We ran r2SCAN meta-GGA on TiAsTe (Immm) and found that its median-to-maximum ratio of the plasma frequencies along the three principal axes is 0.74, its flat-surface solar absorptance is 47 %, its light transmittance τ_v of a layer of thickness 200 nm under daylight illumination is 0.00 %, its quasi-static Q_LSPR (−ε_1/ε_2) at 555 nm is 0.00, its reflectance R at λ = 555 nm is 49 % and its difference in %R between polarizations (λ = 555 nm) is 7 points.
We ran r²SCAN+rVV10 on SrSc2O2 (I4/mmm) and found that its median-to-maximum ratio of the plasma frequencies along the three principal axes is 1, its flat-surface solar absorptance is 57 %, its light transmittance τ_v of a layer of thickness 10 nm under daylight illumination is 66 %, its quasi-static Q_LSPR (−ε_1/ε_2) at 1550 nm is 1.77, its reflectance R at λ = 1550 nm is 75 % and its difference in %R between polarizations (λ = 1550 nm) is 31 points.
When ZrMn6Sn6 (P6/mmm) is calculated with r2SCAN meta-GGA, the median-to-maximum ratio of the plasma frequencies along the three principal axes is 1, the flat-surface solar absorptance is 42 %, the light transmittance τ_v of a layer of thickness 200 nm under daylight illumination is 0.00 %, the quasi-static Q_LSPR (−ε_1/ε_2) at 555 nm is 0.00, the reflectance R at λ = 555 nm is 55 % and the difference in %R between polarizations (λ = 555 nm) is 1 points.
When Pd5SnAs (P4/mmm) is calculated with r2SCAN meta-GGA, the median-to-maximum ratio of the plasma frequencies along the three principal axes is 0.94, the flat-surface solar absorptance is 39 %, the light transmittance τ_v of a layer of thickness 10 nm under daylight illumination is 22 %, the quasi-static Q_LSPR (−ε_1/ε_2) at 633 nm is 0.32, the reflectance R at λ = 633 nm is 64 % and the difference in %R between polarizations (λ = 633 nm) is 6 points.
We ran r2SCAN meta-GGA on In5Ga2 (Ibam) and found that its median-to-maximum ratio of the plasma frequencies along the three principal axes is 0.91, its flat-surface solar absorptance is 10 %, its light transmittance τ_v of a layer of thickness 10 nm under daylight illumination is 13 %, its quasi-static Q_LSPR (−ε_1/ε_2) at 633 nm is 2.46, its reflectance R at λ = 633 nm is 90 % and its difference in %R between polarizations (λ = 633 nm) is 1 points.
When FeSiB (C2/m) is calculated with r2SCAN meta-GGA, the median-to-maximum ratio of the plasma frequencies along the three principal axes is 0.48, the flat-surface solar absorptance is 52 %, the light transmittance τ_v of a layer of thickness 200 nm under daylight illumination is 0.00 %, the quasi-static Q_LSPR (−ε_1/ε_2) at 555 nm is 0.00, the reflectance R at λ = 555 nm is 50 % and the difference in %R between polarizations (λ = 555 nm) is 10 points.
We ran r2SCAN meta-GGA on Mo6O3Br8 (Pm-3m) and found that its median-to-maximum ratio of the plasma frequencies along the three principal axes is 1, its flat-surface solar absorptance is 75 %, its light transmittance τ_v of a layer of thickness 200 nm under daylight illumination is 26 %, its quasi-static Q_LSPR (−ε_1/ε_2) at 555 nm is 0.00, its reflectance R at λ = 555 nm is 29 % and its difference in %R between polarizations (λ = 555 nm) is 0 points.
When Pd7Te3 (C2/m) is calculated with r2SCAN meta-GGA, the median-to-maximum ratio of the plasma frequencies along the three principal axes is 0.90, the flat-surface solar absorptance is 38 %, the light transmittance τ_v of a layer of thickness 10 nm under daylight illumination is 27 %, the quasi-static Q_LSPR (−ε_1/ε_2) at 633 nm is 0.29, the reflectance R at λ = 633 nm is 59 % and the difference in %R between polarizations (λ = 633 nm) is 8 points.
When MgZrNi4 (F-43m) is calculated with r2SCAN meta-GGA, the median-to-maximum ratio of the plasma frequencies along the three principal axes is 1, the flat-surface solar absorptance is 37 %, the light transmittance τ_v of a layer of thickness 10 nm under daylight illumination is 28 %, the quasi-static Q_LSPR (−ε_1/ε_2) at 633 nm is 0.43, the reflectance R at λ = 633 nm is 60 % and the difference in %R between polarizations (λ = 633 nm) is 0 points.
We ran r2SCAN meta-GGA on Zr4N (Cmce) and found that its median-to-maximum ratio of the plasma frequencies along the three principal axes is 0.94, its flat-surface solar absorptance is 44 %, its light transmittance τ_v of a layer of thickness 10 nm under daylight illumination is 24 %, its quasi-static Q_LSPR (−ε_1/ε_2) at 633 nm is 0.00, its reflectance R at λ = 633 nm is 54 % and its difference in %R between polarizations (λ = 633 nm) is 6 points.